With GGA-PBEsol, we obtain for Ag₂Ni₂CoRh in P1 a unit cell volume of 78.77 Å³ and a number of formula units Z of 1.